| compound | space group | theory | remark | result |
|---|---|---|---|---|
| sodium lutetium sulfide | R-3m, rhombohedral | LDA | - | cell volume V (hexagonal axes, 12 atoms) 243.6 Å³; volume per atom 20.30 Å³ |
| Pt4SeS3O16 | Imm2 | PBEsol | doubtful: the cell isn't fully relaxed | cell volume V 555.0 Å³; number of formula units Z 2; volume per atom 11.56 Å³ |